{"compound": "rhombohedral BiNaSe2", "space_group": "R-3m", "method": "HSE06", "theoretical band gap [eV]": 1.7}
{"compound": "La8RuCu2", "space_group": "C2/m", "method": "r2SCAN", "resistivity times mean free path along worst axis [×10⁻¹⁶ Ω m²]": 38.2}
{"compound": "rhombohedral ordered CSi1.5Ge2.5", "space_group": "R3m", "method": "PBEsol", "volume [Å³ per atom]": 17}
{"compound": "Ba2RhIrZn6", "space_group": "R-3m", "method": "r2SCAN", "field gradient Vzz (Zn) [×10²¹ V/m²]": -13.4, "field gradient's asymmetry (Zn)": 0.11, "quadrupole coupling size (Zn) [MHz]": 39.4, "highest NQR line (Zn) [MHz]": 11.8}
{"compound": "tetragonal Sn3Pt4YSr2", "space_group": "P-4m2", "method": "r2SCAN", "unscreened plasma energy of free electrons [eV]": 3.44, "least unscreened plasma energy over polarisations [eV]": 2.36, "lowest plasmon [eV]": 12.30, "plasmonic quality −ε1/ε2 at 633 nm": 0.17, "sunlight absorbed by an opaque piece [%]": 44, "daylight through a 10 nm film [%]": 39}
{"compound": "trigonal ZrNb3S5Te3", "space_group": "P3m1", "method": "r2SCAN", "remark": "doubtful: it includes the strain energy of another functional's geometry", "formation energy [eV per atom]": -1.0}
{"compound": "orthorhombic Cu3Te2Se", "space_group": "Imm2", "method": "r2SCAN", "permittivity at 633 nm (ε1)": -5.9, "permittivity at 633 nm (ε2)": 1.5}
{"compound": "tetragonal ZnCuAgGeTe4", "space_group": "I-4", "method": "r2SCAN+rVV10", "interband ε2 (3 eV)": 8.0, "interband ε2 (5 eV)": 9.7}
{"compound": "trigonal Nb2NpBa3O9", "space_group": "P-3m1", "method": "r2SCAN", "magnetic moment [μB per atom]": 0.0}
{"compound": "rhombohedral Mo6SmSe8", "space_group": "R-3", "method": "r2SCAN", "field gradient Vzz (Mo) [×10²¹ V/m²]": -3.31, "field gradient's asymmetry (Mo)": 0.77, "quadrupole coupling size (Mo) [MHz]": 1.76, "highest NQR line (Mo) [MHz]": 0.483}
{"compound": "cubic NiTa7", "space_group": "Im-3m", "system": "+1.5% isotropic strain within the (110) plane", "method": "r2SCAN", "theoretical band gap [eV]": 0.0}
{"compound": "SrMg2As2", "space_group": "P-3m1", "system": "Li on Sr's site", "method": "HSE06", "transition level above valence band (0/-1) [eV]": 0.05, "transition level below conduction band (0/-1) [eV]": 1.90}